Computed values

NaCa$_2$TiCl$_8$ (P2/m, monoclinic) / r²SCAN+U+rVV10 / hole eff. mass (5° from [10$\bar{1}$]) 50 m0